{"formula": "NaSScSe", "sg": "R3m, rhombohedral", "xc": "SevenNet-0 (machine-learned potential)", "remark": "without LO-TO splitting", "highest phonon wavenumber at q = 0 (without LO–TO splitting) [cm^-1]": 282}